Calculated properties

| crystal | symmetry | case | method | remark | result |
|---|---|---|---|---|---|
| karrooite (magnesium dititanate) | - | native O interstitial | r2SCAN with HSE06 band edges | further charges may be stable | photoluminescence linewidth at 300 K for recombination of a conduction-band electron with the defect in charge state +1 0.86 eV |
| BiCuYb | P6_3mc, hexagonal | - | HSE06 | - | theoretical Eg (with SOC) 0.00 eV |